* CrB-type TiB: PBEsol+DMFT electronic specific heat coefficient Cel/T 2.698 mJ/(mol K²) [lab value: TiB (Pnma): Sommerfeld coefficient 2.96 mJ/(mol K²)]
* Ga2NiIr2CrTi2 (P-4m2): PBEsol+DMFT electronic specific heat coefficient Cel/T 28.288 mJ/(mol K²)
* (110)-oriented AgAu2Nb surface (P4/mmm), slab thickness = 4.1 Å: PBEsol+DMFT electronic specific heat coefficient Cel/T 8.776 mJ/(mol K²)
* hcp Ru (P63/mmc), -1.6% biaxial strain in the (0001) plane: PBEsol+DMFT electronic specific heat coefficient Cel/T 2.150 mJ/(mol K²) [lab value: unstrained Ru (A3, P63/mmc): Sommerfeld coefficient 2.8 mJ/(mol K²)]
* Zr2WVC4 (R-3m): PBEsol+DMFT electronic specific heat coefficient Cel/T 8.568 mJ/(mol K²)
* Au2Nb (P6/mmm), (0001) biaxial strain, ε = +2%: PBEsol+DMFT electronic specific heat coefficient Cel/T 2.328 mJ/(mol K²)
* GaNiTi (I4mm): PBEsol+DMFT electronic specific heat coefficient Cel/T 9.702 mJ/(mol K²)
* (100)-oriented VZrSe4 surface (P2_1), slab thickness = 11.1 Å: PBEsol+DMFT (remark: doubtful: the cells may differ in a second way, such as a distortion that only some of them made, so their differences needn't come from the stated change) electronic specific heat coefficient Cel/T 17.592 mJ/(mol K²)
* CrMnP2 (P6_3/mmc), using the MnWP2 cell parameters: PBEsol+DMFT electronic specific heat coefficient Cel/T 24.436 mJ/(mol K²)
* AlNi2Mg2 (Immm), under +6.75% shear between [001] and [100]: PBEsol+DMFT electronic specific heat coefficient Cel/T 6.085 mJ/(mol K²)
* Mn4ZrHf (F-43m), +1% uniaxial deformation along [110]: PBEsol+DMFT electronic specific heat coefficient Cel/T 53.280 mJ/(mol K²)
* (010)-oriented GaFeGe surface (Fddd), slab thickness = 6.4 Å: PBEsol+DMFT electronic specific heat coefficient Cel/T 44.28 mJ/(mol K²)
* GaCo2V (P4/mmm), P4/mmm ordering, 67% unlike pairs: PBEsol+DMFT electronic specific heat coefficient Cel/T 26.644 mJ/(mol K²)
* alpha-VSr2O4 (I4/mmm), (001) biaxial strain, ε = +2%: PBEsol+DMFT electronic specific heat coefficient Cel/T 36.351 mJ/(mol K²)
* WMoNb2V4Se16 (Amm2): PBEsol+DMFT electronic specific heat coefficient Cel/T 87.82 mJ/(mol K²)
* GaPtTiLi (P4/nmm): PBEsol+DMFT electronic specific heat coefficient Cel/T 3.832 mJ/(mol K²)
* CuIrO4 (Cmmm): PBEsol+DMFT (remark: doubtful: the run may have ended in a false, metastable or unconverged electronic or spin state) electronic specific heat coefficient Cel/T 4.686 mJ/(mol K²)
* VZrHfTe6 (R3): PBEsol+DMFT electronic specific heat coefficient Cel/T 68.490 mJ/(mol K²)
* V3CP (Cmcm), (001) biaxial strain, ε = +1%: PBEsol+DMFT electronic specific heat coefficient Cel/T 11.385 mJ/(mol K²)
* In3Nb4 (I4/mmm): PBEsol+DMFT electronic specific heat coefficient Cel/T 11.781 mJ/(mol K²)
* (0001)-oriented Ni3Co2 surface (R-3m), slab thickness = 10.0 Å: PBEsol+DMFT electronic specific heat coefficient Cel/T 103.20 mJ/(mol K²)
* Au2AgCuBa4O8 (I4/mmm), at 10 GPa: PBEsol+DMFT electronic specific heat coefficient Cel/T 19.38 mJ/(mol K²)
* MoTiC (R3m): PBEsol+DMFT electronic specific heat coefficient Cel/T 5.394 mJ/(mol K²)
* IrAgNiCo (Pmm2), using the CoNiAgCu cell parameters: PBEsol+DMFT electronic specific heat coefficient Cel/T 48.56 mJ/(mol K²)